Computed values

[r²SCAN + SOC] Na2Ca2(CO3)3 (Amm2), electrons: maximum S²σ/τ at 300 K = 3.5 ×10¹⁰ W/(m K² s), maximum S²σ/τ at 600 K = 9.3 ×10¹⁰ W/(m K² s), maximum S²σ/τ at 900 K = 15 ×10¹⁰ W/(m K² s)
[r²SCAN+U] tetragonal iron tin ruthenium oxide FeSnRuO6 (P42nm, No. 102): Fe local moment = 3.97 μ_B, Ru local moment = -1.54 μ_B
[rev-vdW-DF2] tetragonal strontium scandium sulfide SrSc2S4 (I422, No. 97): electron effective mass m* = 0.84 m_e
[DFT (r2SCAN)] tetragonal gallium aluminum nitride GaAlN2 (P4/nmm, No. 129), applied [110]–[001] shear of +3%: computed electronic band gap = 2.55 eV
[hybrid DFT (HSE06)] Ga2Si2O7 (C2/c): computed electronic band gap = 5.94 eV
[DFT (r2SCAN)] monoclinic magnesium nickel hydride Mg2NiH4 (C2/c, No. 15), calculated at 300 K: third-order anharmonic force in classically sampled thermal configurations as a percent of the harmonic force = 24, tunnelling contribution as a percentage of thermal conductivity = 16
[r²SCAN+rVV10] triclinic ZnCl2·3H2O (P-1, No. 2): ΔH_f = -1.16 eV/atom
[r²SCAN + SOC] orthorhombic chromium iron iridium nitride Cr2FeIrN (Pmm2, No. 25): orbital contribution to the Fe magnetic moment with spins oriented along the c axis = 0.040 μ_B
[r²SCAN with HSE06 band edges] FeSi2 (Cmce), In on Si's site, site 16g at 0.13 0.23 0.45: (0/−1) defect level above the top of the valence band = 0.36 eV, (0/−1) defect level below the bottom of the conduction band = 1.23 eV
[DFT (r2SCAN)] tetragonal barium silver phosphide Ba4AgP (P4/mmm, No. 123): free-carrier plasma frequency = 2.01 eV, v_F,rms = 3.49 ×10⁵ m/s, ρ·λ = 45.0 ×10⁻¹⁶ Ω m², smallest intraband plasma frequency = 1.62 eV, Drude plasma energy (maximum over directions) = 2.18 eV, ρλ product along the best axis = 39.2 ×10⁻¹⁶ Ω m²
[DFT (PBEsol)] cubic Ti-Au-Al compound TiAuAl (F-43m, No. 216): K_0 = 130 GPa
[DFT (r2SCAN)] orthorhombic yttrium tungsten oxide Y2WO6 (P212121, No. 19) (remark: signs depend on the cell's orientation): electronic contribution to the electro-optic coefficient r52 = 0.05 pm/V, electronic contribution to the electro-optic coefficient r41 = 0.05 pm/V, electronic contribution to the electro-optic coefficient r63 = 0.05 pm/V